Calculated properties

Within r2SCAN+rVV10, Mg2SnSiAs4 [I-4] is found to have an isochoric heat capacity C_V at T = 50 K of 53.6 J/(mol K), an isochoric heat capacity C_V at T = 100 K of 108.8 J/(mol K), an isochoric heat capacity C_V at T = 200 K of 163.2 J/(mol K), an isochoric heat capacity C_V at T = 298 K of 181.6 J/(mol K), an isochoric heat capacity C_V at T = 600 K of 194.4 J/(mol K) and an isochoric heat capacity C_V at T = 1000 K of 197.6 J/(mol K).